Calculated properties

Ga3Ru4Zr (R-3m) was studied in DFT (r2SCAN), where its mean energy of a set of vacancies equals 0.96 eV.
Within DFT-PBEsol, CdHgS2 (P3m1) (+2.4% biaxial strain in the (0001) plane) (remark: doubtful: the gap is so narrow that the bands may be crossed or inverted) is found to have a calculated smallest direct gap of 0.123 eV.
LuGd7O12 (I212121) was studied in DFT (r2SCAN), where its vibrational free energy (50 K) equals 54 meV/atom, its vibrational free energy (100 K) equals 52 meV/atom, its vibrational free energy (200 K) equals 40 meV/atom, its vibrational free energy (298 K) equals 20 meV/atom, its vibrational free energy (600 K) equals -79 meV/atom and its vibrational free energy (1000 K) equals -269 meV/atom.
Within r2SCAN with HSE06 band edges, Si_V in zircon-type VYO4 (remark: further charges may be stable) is found to have a zero phonon line (electron capture at charge 0) of 2.94 eV, a relaxation energy (electron capture at charge 0) of 1.09 eV, a mean phonon energy (electron capture at charge 0) of 62 meV, a lower bound on the Huang Rhys factor (electron capture at charge 0) of 17.5, a classical barrier to nonradiative capture (electron capture at charge 0) of 0.79 eV and an emission peak if radiative (electron capture at charge 0) of 1.85 eV.
Mo2YKO8 (Pbcn) was studied in DFT (r2SCAN), where its hole mass (along c) equals 2.4 m_e and its hole mass (along a) equals 2.8 m_e.
Within r2SCAN+rVV10, HfF4·3H2O (P21/c) is found to have an electron mass (at 6° from a) of 2.5 m_e, an electron mass (along b) of 12 m_e and an electron mass (at 6° from the normal to the ab plane) of 16 m_e.
Within v2-sregTM, Pt2VSSe5 (Cm) is found to have a magnetic moment of 0.11 μB per atom.
F_Te in Zn2TeSe (R3m) (at the chemical potential limit most favorable to the defect) was studied in r2SCAN+rVV10 with HSE06 band edges, where its formation energy with Fermi level at valence band top (charge +1) equals 0.53 eV and its formation energy with Fermi level at valence band top (charge -1) equals 2.98 eV.
Cu2ScCa (P4/mmm) was studied in DFT (r2SCAN), where its interband ε2 (0.5 eV) equals 57, its interband ε2 (0.75 eV) equals 44, its interband ε2 (1 eV) equals 13, its interband ε2 (1.25 eV) equals 7.2, its interband ε2 (1.5 eV) equals 9.6 and its interband ε2 (2 eV) equals 10.
Within r2SCAN+U, CaNiO(AsO4) (P212121) is found to have a magnetic moment of 0.12 μB per atom.
CoFeMn2 (I4/mmm) was studied in MACE-MPA-0 (machine-learned potential), where its bulk modulus equals 103 GPa.
Rb4V2O7 (C2/m) was studied in r2SCAN+U, where its shear modulus equals 17 GPa and its Young's modulus equals 43 GPa.
Ca3SbP (Pmmn) (at 300 K) was studied in r2SCAN+rVV10, where its lattice thermal conductivity (a) equals 1.6 W/(m K), its lattice thermal conductivity (b) equals 1.6 W/(m K) and its lattice thermal conductivity (c) equals 1.1 W/(m K).
Within DFT (r2SCAN), the interface between Au3Pt and a-HfO2 (remark: a learned potential made the glass) is found to have a work function of the parted electrode of 5.39 eV and a unrelaxed work of separation of 0.667 J/m².
GaTa2P (P63/mmc) (spin-restricted) was studied in DFT (r2SCAN), where its density equals 11.39 g/cm³, its cohesive energy equals 5.93 eV/atom and its states at Fermi level equals 0.454 per eV per atom.
LaGeTe3 (P21/c) was studied in r2SCAN+rVV10 shifted to the HSE06 gap, where its refractive index at long wavelengths equals 3.20, its electronic permittivity equals 10.2, its refractive index at 589 nm equals 4.18, its birefringence at long wavelengths equals 0.108, its birefringence at 589 nm equals 0.443 and its onset of direct absorption at 1 per μm equals 1.74 eV.
Within DFT (r2SCAN), Sr3SiN3 (R-3) is found to have a volume of 18.2 Å³ per atom.
Within HSE06 + spin-orbit coupling, the Ge–In0.1875Al0.25Ga0.5625As heterointerface on Ge(110) (remark: this method failed a lab check: barrier for electrons) is found to have an electron barrier from the first layer into the second of 0.086 eV.
Cu3ZnTe4 (P-43m) was studied in DFT (r2SCAN), where its mean Bader charge (Cu) equals 0.19 e, its mean Bader charge (Zn) equals 0.55 e and its mean Bader charge (Te) equals -0.28 e.
YbCaPI (R3m) was studied in hybrid DFT (HSE06), where its calculated band gap equals 1.35 eV.
V2CSb (P63/mmc) was studied in DFT (r2SCAN), where its calculated band gap equals 0.00 eV.
Within r2SCAN+rVV10, a ZnSe (110) [F-43m]/BP (110) [F-43m] stack is found to have a work of separation of 0.936 J/m², a shortest distance across of 2.08 Å and an interface dipole of -0.922 eV.
Within r2SCAN+rVV10 shifted to the HSE06 gap, Sn2TeS6 (P-31m) is found to have a refractive index at long wavelengths of 3.15, an electronic permittivity of 9.95, a refractive index at 589 nm of 4.35, a birefringence at long wavelengths of 0.352, a birefringence at 589 nm of 1.226 and an onset of direct absorption at 1 per μm of 2.03 eV.
H_i in GaMg2CuSe4 (I-42m) was studied in hybrid DFT (HSE06), where its transition level above valence band (+1/-1) equals 1.40 eV and its transition level below conduction band (+1/-1) equals 0.81 eV.